{"compound": "monoclinic CsCrP2Se7", "space_group": "C2", "method": "r2SCAN+rVV10 shifted to the HSE06 gap", "computed E_onset − E_g [eV]": 0.07, "photon energy at which the direct absorption coefficient reaches 10 μm⁻¹ [eV]": 2.69, "α at 589 nm (direct transitions only) [per μm]": 0.00, "ideal solar cell efficiency for a 0.5 μm thick absorber with direct absorption only [%]": 12.7}
{"compound": "monoclinic CsGeVI6", "space_group": "C2", "method": "r2SCAN+U+rVV10 shifted to the HSE06 gap", "computed E_onset − E_g [eV]": 0.05, "photon energy at which the direct absorption coefficient reaches 10 μm⁻¹ [eV]": 2.55, "α at 589 nm (direct transitions only) [per μm]": 1.1, "ideal solar cell efficiency for a 0.5 μm thick absorber with direct absorption only [%]": 15.3}